Simulation summary

r2SCAN meta-GGA gives monoclinic BaPO₃ in C2/m a unit-cell volume of 273.0 Å³ and a number of formula units Z of 4.

r2SCAN+U predicts that trigonal NaFe₂PtO₄ in P3̄m1 has a cell volume (8 atoms) of 89.12 Å³.